Computed values

[r2SCAN+rVV10] ZrCoBi (space group #216): volume per atom = 19.5 A^3/atom